When CoIr₆Al (P4/mmm, #123) is calculated with PBEsol+DMFT, the Sommerfeld parameter γ is 17.928 mJ/(mol K²).
We ran PBEsol+DMFT on RhNiIn₂ (Fm3̄m, #225) and found that its Sommerfeld parameter γ is 6.588 mJ/(mol K²).